[r2SCAN+rVV10] C16H22O10Pb2 in P-1, #2: hull distance = 100 meV atom⁻¹, E_coh = 4.75 eV atom⁻¹, ρ = 2.71 g cm⁻³, ΔE_f with SOC = -0.545 eV atom⁻¹
[r2SCAN] Ba3Ho4O9 in R32 (remark: 4f levels left out): hull distance = 24 meV atom⁻¹, ρ = 7.52 g cm⁻³
[r2SCAN+rVV10] UMg2Tl2Se6 in C2/m, #12: hull distance = 60 meV atom⁻¹, E_coh = 3.83 eV atom⁻¹, ρ = 6.37 g cm⁻³, ΔE_f with SOC = -1.042 eV atom⁻¹
[r2SCAN] GaCuSeS in Cc, #9: hull distance = 5 meV atom⁻¹, E_coh = 3.69 eV atom⁻¹, ρ = 5.04 g cm⁻³
[r2SCAN] UAgNa2S4 in P2/m, #10: hull distance = 29 meV atom⁻¹, E_coh = 4.08 eV atom⁻¹, ρ = 4.95 g cm⁻³, ΔE_f with SOC = -1.302 eV atom⁻¹
[r2SCAN+rVV10] Rb4OSe in Fddd, #70: hull distance = 74 meV atom⁻¹, E_coh = 2.61 eV atom⁻¹, ρ = 3.59 g cm⁻³
[r2SCAN+U] NpBa2Na3O6 in C2/m, #12: hull distance = 46 meV atom⁻¹, ρ = 5.49 g cm⁻³
[r2SCAN+rVV10] DyKSiSe4 in P2_1, #4 (remark: 4f levels left out): hull distance = 0.0 meV atom⁻¹, ρ = 4.75 g cm⁻³
[r2SCAN+rVV10] Sn3GeS6 in P2_1/m, #11: hull distance = 86 meV atom⁻¹, E_coh = 3.69 eV atom⁻¹, ρ = 4.35 g cm⁻³, ΔE_f with SOC = -0.396 eV atom⁻¹
[r2SCAN+rVV10] ZnCs3I5 in Pnma, #62: hull distance = 0.0 meV atom⁻¹, E_coh = 2.72 eV atom⁻¹, ρ = 4.40 g cm⁻³, ΔE_f with SOC = -1.448 eV atom⁻¹
[r2SCAN] Rb8ThMo6O24 in C2/c: hull distance = 0.0 meV atom⁻¹, E_coh = 5.34 eV atom⁻¹, ρ = 4.39 g cm⁻³, ΔE_f with SOC = -2.418 eV atom⁻¹; vs measured: Rb8ThMo6O24 (monoclinic): density 4.41 g/cm³ (single crystal)
[r2SCAN+rVV10] C9H6CrO3 in P2_1/m, #11: hull distance = 354 meV atom⁻¹, E_coh = 5.32 eV atom⁻¹, ρ = 1.77 g cm⁻³
[r2SCAN+rVV10] Cs2GeSe3 in C2/m, #12: hull distance = 0.0 meV atom⁻¹, E_coh = 3.36 eV atom⁻¹, ρ = 4.31 g cm⁻³; vs measured: Cs2GeSe3 (monoclinic): density 4.232 g/cm³ (single crystal, calculated from X-ray cell)
[r2SCAN+rVV10] Cd3Cs2SiAs4 in C222, #21: hull distance = 16 meV atom⁻¹, E_coh = 2.68 eV atom⁻¹, ρ = 5.45 g cm⁻³
[r2SCAN+rVV10] PuCs2Br5Cl in I4mm, #107: hull distance = 18 meV atom⁻¹, E_coh = 3.52 eV atom⁻¹, ρ = 4.87 g cm⁻³
[r2SCAN+U] Fe4ZnF12 in C2/m, #12: hull distance = 56 meV atom⁻¹, ρ = 3.83 g cm⁻³
[r2SCAN] GaRhVTi in F-43m, #216: hull distance = 0.0 meV atom⁻¹, E_coh = 5.12 eV atom⁻¹, ρ = 7.82 g cm⁻³
[r2SCAN+rVV10] NaCuZrTe3 in Pnma: hull distance = 0.0 meV atom⁻¹, E_coh = 4.00 eV atom⁻¹, ρ = 5.76 g cm⁻³, ΔE_f with SOC = -0.862 eV atom⁻¹
[r2SCAN+rVV10] Cs3PrY2Se6 in C2/m (remark: 4f levels left out): hull distance = 4 meV atom⁻¹, ρ = 5.01 g cm⁻³
[r2SCAN+rVV10] CdTlAsCl6 in P312, #149: hull distance = 79 meV atom⁻¹, E_coh = 2.71 eV atom⁻¹, ρ = 3.84 g cm⁻³, ΔE_f with SOC = -1.068 eV atom⁻¹
[r2SCAN+rVV10] YSmNa2Te4 in P2/m, #10 (remark: 4f levels left out): hull distance = 1 meV atom⁻¹, ρ = 5.23 g cm⁻³, ΔE_f with SOC = -1.564 eV atom⁻¹
[r2SCAN+rVV10] KSrP in Pnma: hull distance = 27 meV atom⁻¹, E_coh = 3.04 eV atom⁻¹, ρ = 2.61 g cm⁻³
[r2SCAN+U] BaSr3Mo4O12 in P4/nmm: hull distance = 21 meV atom⁻¹, ρ = 6.15 g cm⁻³
[r2SCAN] RaXe5F22As2 in Fmmm, #69: hull distance = 0.0 meV atom⁻¹, E_coh = 2.57 eV atom⁻¹, ρ = 4.23 g cm⁻³, ΔE_f with SOC = -1.695 eV atom⁻¹